Crystal	Space group	Case	Theory	Remark	Result
(110) SmK3As2S8 surface	C2/c	terminated by half a plane of K, with As beneath	r2SCAN+rVV10	-	K surface-atom displacement along the outward normal, referenced to the slab center -0.50 Å
LaGeF7	P21/c	-	r²SCAN	-	Ge 4p orbital occupancy per atom 0.7; occupied Ge 4p band center relative to the valence band maximum -3.83 eV; F 2p orbital occupancy per atom 5.5; occupied F 2p band center relative to the valence band maximum -1.45 eV
Hf2YB6	P6/mmm	-	LDA	-	N(E) within ~0.2 eV of EF 0.167 states/eV per atom
Tm4B3C4	P-1	-	r²SCAN	4f moments left out	magnetic moment per atom 0.0 Bohr magnetons per atom
zinc-blende SiC	-	interstitial zinc atom	r2SCAN with HSE06 band edges	further charges may be stable	trap level Et − Ev (2+/+) 2.06 eV; trap depth Ec − Et (2+/+) 0.17 eV; donor ionization energy (+/0) 0.04 eV
Cu2NiBa8	C2/m	-	r2SCAN+rVV10	-	Drude plasma energy ħΩ_p 1.44 eV; rms band velocity at the Fermi level 2.23 ×10⁵ m/s; product of resistivity and mean free path 57.7 ×10⁻¹⁶ Ω m²; minimum unscreened plasma frequency 1.33 eV; largest principal plasma frequency 1.49 eV; resistivity scaling figure of merit ρλ for the best axis 54.0 ×10⁻¹⁶ Ω m²
Pt2MgCaGe2	P-3m1	-	r²SCAN	-	incompressibility 94 GPa
Zn4Hg3Se7	R3	-	PBEsol	-	C33 99.53 GPa; C44 18.61 GPa; Poisson's ratio from the Hill-averaged bulk and shear moduli 0.337; polycrystalline longitudinal sound velocity 3.590 km s⁻¹; polycrystalline shear wave velocity 1.780 km s⁻¹; θD^el 203.8 K
La2Pt4AuAl3	P-4m2	-	r²SCAN	-	interband ε2 at 0.5 eV 108; interband ε2 at 0.75 eV 63; interband ε2 at 1 eV 39; interband ε2 at 1.25 eV 25; interband ε2 at 1.5 eV 19; interband ε2 at 2 eV 14
Re2CaO8	P-3m1	-	r2SCAN+rVV10	-	theoretical minimum direct energy gap 4.43 eV; theoretical Eg^SOC 4.36 eV
orthorhombic MgKCl3	-	-	r2SCAN+rVV10	-	modulus of rigidity (G) 18 GPa; E-modulus 47 GPa
CuAg5Se4	Immm	-	r²SCAN	-	Ag 4d partial density of states at the Fermi level per eV per Ag atom 0.16; Cu 3d partial density of states at the Fermi level per eV per Cu atom 0.29; Se 4p partial density of states at the Fermi level per eV per Se atom 0.71
Al2MgTe4	I422	under 4 GPa	HSEsol	-	theoretical band-gap energy 0.3 eV
Al2Ga2Y3N7	R3m	-	PET-OMat-S (machine-learned potential)	-	E_form -1.0 eV per atom
Pb2Rb2S3	C2/c	-	r2SCAN+rVV10	-	Rb 4p orbital occupancy per atom 6.0; occupied Rb 4p band center relative to the valence band maximum -10.65 eV; Pb 6s orbital occupancy per atom 1.8; occupied Pb 6s band center relative to the valence band maximum -6.98 eV; Pb 6p orbital occupancy per atom 1.8; S 3p orbital occupancy per atom 4.9
Mo4C3	R3m	-	PET-OMat-S (machine-learned potential)	-	VRH shear modulus G 111.2 GPa; isotropic Young's modulus in the Voigt–Reuss–Hill (VRH) scheme 294.3 GPa; C11 427.2 GPa; C12 174.0 GPa; C13 208.9 GPa; C33 462.7 GPa
Zn2Cu2Ca3Si4	Immm	-	r²SCAN	-	C44 63.5 GPa; C55 41.9 GPa; C66 41.9 GPa
Ga3InN4	R3m	-	r²SCAN	-	lowest zone-centre optic mode frequency (negative when imaginary) 76.15 cm^-1
BiPd6Cr	P4/mmm	-	r²SCAN	-	Drude plasma energy ħΩ_p 2.94 eV; rms band velocity at the Fermi level 2.55 ×10⁵ m/s; product of resistivity and mean free path 17.1 ×10⁻¹⁶ Ω m²; minimum unscreened plasma frequency 2.69 eV; largest principal plasma frequency 3.38 eV; resistivity scaling figure of merit ρλ for the best axis 13.1 ×10⁻¹⁶ Ω m²
PbCuF6	P-1	-	r2SCAN+U	-	minimum Cu–F interatomic distance 1.93 Å; minimum Pb–F interatomic distance 2.03 Å
(20-1) CuC4N2H4Cl2 surface	C2/m	terminated by 2 H, with 2 C beneath, from the bulk band edges	HSE06	-	VBM depth below vacuum 7.0 eV
Sn2Te5	C2/m	-	r²SCAN	-	me* 0.19 m₀
KRbN6	I422	-	LDA	-	polycrystalline shear wave velocity 2.264 km s⁻¹; θD^el 301.2 K
ZrLaAs2	R-3m	-	r²SCAN	-	theoretical band-gap energy 0.0 eV
AlPtSr2O6	P-1	-	r²SCAN	-	Vzz(Sr) -0.71 ×10²¹ V/m²; ηQ(Sr) 0.62; magnitude of CQ(Sr) 5.25 MHz; highest Sr NQR frequency 0.848 MHz; Vzz(Al) -0.10 ×10²¹ V/m²; ηQ(Al) 0.82
ZrCr2MgTe5	Pmn21	-	r2SCAN+rVV10	-	E_form -0.7 eV per atom
TiSe2O6	P21/c	conduction electrons	HSE06 + SOC	-	thermoelectric power at 600 K and a carrier density of 1e+18 cm⁻³ -751 μV/K; thermoelectric power at 600 K and a carrier density of 1e+19 cm⁻³ -552 μV/K; thermoelectric power at 600 K and a carrier density of 1e+20 cm⁻³ -356 μV/K; thermoelectric power at 600 K and a carrier density of 1e+21 cm⁻³ -168 μV/K
Al2CuFe	Fm-3m	-	r²SCAN	-	modulus of rigidity (G) 83.7 GPa; E-modulus 209 GPa; transverse contraction ratio 0.25; ρ_calc 5.72 g/cm^3; K 138 GPa; A^U 1.1
Sr5Ni2Pd11	R-3m	u: 5.1, double counting: fixed, bands: r2scan, kelvin: 600	r2SCAN+DMFT at 600 K with U = 5.1 eV and a fixed double counting	-	percentage of magnetic-ion-derived states at the poorer edge of the DMFT gap Eg, reported as 0 if Eg is zero or set by a wide band 0.00 %
Zr2ULi2Se6	C2/m	-	r²SCAN	-	U 6d partial density of states at the Fermi level per eV per U atom 0.48; U 5f partial density of states at the Fermi level per eV per U atom 0.43; Zr 4d partial density of states at the Fermi level per eV per Zr atom 1.02; Se 4p partial density of states at the Fermi level per eV per Se atom 0.087
Ga6Cu6Ca	Immm	-	r²SCAN	-	C44 51.0 GPa; C55 66.7 GPa; C66 62.1 GPa
K2Co(CO3)2·4H2O	P21/c	-	r2SCAN+U+rVV10 and HSE06	-	max. polar LO freq. 3411 cm^-1